Q: What does r²SCAN give for La4Re6O19 (space group I23)?
A: The ΔH<sub>f</sub> is -2.47 eV per atom.

Task: estimate the r²SCAN+rVV10 shifted to the HSE06 gap result for C<sub>16</sub>H<sub>12</sub> (space group #14).
Answer: theoretical absorption threshold measured from the band-gap energy 0.10 eV, E<sub>onset</sub> (direct absorption, α = 10/μm) 3.51 eV, direct absorption coefficient at 589 nm 0.00 per μm and photovoltaic efficiency limit of a 0.5 μm film from direct optical transitions 1.2 %